First-principles data

* Ga5P2As2Sb (R3m): GFN1-xTB (tight binding) unit cell volume (hexagonal axes, 30 atoms) 728.7 Å³
* wurtzite cadmium(II) sulfide: r2SCAN meta-GGA unit cell volume 101.4 Å³, number of formula units Z 2, volume per atom 25.35 Å³
* tantalum diboride (TaB2) (R-3m): PET-OMat-S (machine-learned potential) unit cell volume (hexagonal axes, Z = 6) 177.2 Å³
* GeSi3 (P21/m): PET-OMat-S (machine-learned potential) unit cell volume 169.2 Å³, number of formula units Z 2